Computed values

formula, symmetry, method, remark, result, experimental value
Pt3Ge2, #72, r²SCAN, -, calculated density 14.56 g/cm^3; E_compound − E_competing phases 91 meV/atom; cohesive energy per atom 5.31 eV atom⁻¹; Fermi-level density of states 0.40 per eV per atom, -
strontium iron tungstate (Sr2FeWO6), #2, r2SCAN+U, -, calculated density 6.71 g/cm^3, -
AgSbO2, #15, r²SCAN, -, "calculated density 6.485 g/cm^3; average distance from each atom to its closest neighbor 2.023 Å; lattice parameter a 7.811 Å; c-axis lattice parameter 5.464 Å; ∠(a, c) of the conventional cell 124.6 deg; average distance from the Ag site to its 6 nearest neighbors 2.759 Å", -
"amorphous Si–La–P–O (29.7 at.% Si, 2 at.% La, 1.7 at.% P and 66.6 at.% O)", -, r2SCAN+rVV10, a learned potential made the glass, mass density (ρ) 2.486 g/cm^3; Young modulus 62.705 GPa; mean cation coordination number 4.124; mean bond distance 1.693 Å; ΔE_f -2.969 eV atom⁻¹, -
zincblende Ge0.5Si0.5, -, r2SCAN+rVV10, -, calculated density 3.95 g/cm^3; E_compound − E_competing phases 13 meV/atom; cohesive energy per atom 4.43 eV atom⁻¹, -
BNH3F3, R3m, r2SCAN+rVV10, -, calculated density 2.07 g/cm^3; E_compound − E_competing phases 21 meV/atom; cohesive energy per atom 4.43 eV atom⁻¹, "BNH3F3 (orthorhombic, Pbca): density 1.864 g/cm³"
Y3Si, #221, r²SCAN, -, calculated density 4.852 g/cm^3; average distance from each atom to its closest neighbor 3.292 Å; lattice parameter a 4.655 Å; average distance from the Y site to its 12 nearest neighbors 3.292 Å, -
InHgSbTe, #24, r²SCAN, -, calculated density 6.56 g/cm^3; E_compound − E_competing phases 11 meV/atom; cohesive energy per atom 2.15 eV atom⁻¹, -
amorphous SbTeSe (atomic ratio Sb:Te:Se = 18:76:6), -, r2SCAN+rVV10, a learned potential made the glass, mass density (ρ) 5.812 g/cm^3; Young modulus 19.878 GPa; CN_avg 2.404; mean bond distance 2.857 Å; ΔE_f 0.051 eV atom⁻¹, -
Zr3HfI4F12, #12, r²SCAN, -, calculated density 4.57 g/cm^3; E_compound − E_competing phases 30 meV/atom; cohesive energy per atom 5.23 eV atom⁻¹, -
TmPr3, #221, r²SCAN, -, calculated density 7.08 g/cm^3; Fermi-level density of states 1.27 per eV per atom, -
amorphous WTaCoN (atomic ratio W:Ta:Co:N = 46:29:10:15), -, r²SCAN, a learned potential made the glass, mass density (ρ) 16.2 g/cm^3, -
amorphous AsSe (atomic ratio As:Se = 33:67), -, r2SCAN+rVV10, a learned potential made the glass, mass density (ρ) 4.405 g/cm^3; Young modulus 14.581 GPa; CN_avg 2.333; mean bond distance 2.416 Å; ΔE_f -0.018 eV atom⁻¹, -
Hg2ZrDy, #225, r²SCAN, -, calculated density 11.67 g/cm^3; E_compound − E_competing phases 83 meV/atom; Fermi-level density of states 0.54 per eV per atom, -
BP7O10N6, #1, r²SCAN, -, calculated density 2.71 g/cm^3; E_compound − E_competing phases 14 meV/atom; cohesive energy per atom 5.19 eV atom⁻¹, -
Zr2Hf4Tl3N4, #187, r²SCAN, -, calculated density 12.30 g/cm^3; E_compound − E_competing phases 99 meV/atom; cohesive energy per atom 5.95 eV atom⁻¹; Fermi-level density of states 0.60 per eV per atom, -
"amorphous In–Zn–Sn–O (18.6 at.% In, 14.9 at.% Zn, 7.9 at.% Sn and 58.6 at.% O)", -, r2SCAN+rVV10, a learned potential made the glass, mass density (ρ) 6.51 g/cm^3, -
Be2PH, #122, r²SCAN, -, calculated density 2.01 g/cm^3; E_compound − E_competing phases 322 meV/atom; cohesive energy per atom 3.25 eV atom⁻¹; Fermi-level density of states 0.04 per eV per atom, -
SrRh2Se4, P2/c, r²SCAN, -, calculated density 6.35 g/cm^3; E_compound − E_competing phases 178 meV/atom; cohesive energy per atom 4.12 eV atom⁻¹; Fermi-level density of states 0.03 per eV per atom, -
Co2FeMg, #160, r²SCAN, -, calculated density 6.13 g/cm^3; E_compound − E_competing phases 198 meV/atom; cohesive energy per atom 3.87 eV atom⁻¹; Fermi-level density of states 0.58 per eV per atom, -
LaZr4SbN2, Cmcm, r²SCAN, -, calculated density 6.83 g/cm^3; E_compound − E_competing phases 59 meV/atom; cohesive energy per atom 6.21 eV atom⁻¹; Fermi-level density of states 0.42 per eV per atom, -
ScFe2B2, I4/mmm, r²SCAN, -, calculated density 5.69 g/cm^3, -
V3NbO8, #51, r2SCAN+U, -, calculated density 4.92 g/cm^3; E_compound − E_competing phases 5 meV/atom, -
trigonal cesium nonachlorodibismuthate, -, HSE06, -, calculated density 3.720 g/cm^3; average distance from each atom to its closest neighbor 2.906 Å; lattice parameter a 7.803 Å; c-axis lattice parameter 9.615 Å; average distance from the Bi site to its 3 nearest neighbors 2.579 Å, "a = 7.671, c = 9.458 Å (trigonal high-temperature modification, single crystal, 298 K, single-crystal X-ray diffraction); Cs3Bi2Cl9 (Pnma): density 3.848 g/cm³ (298 K)"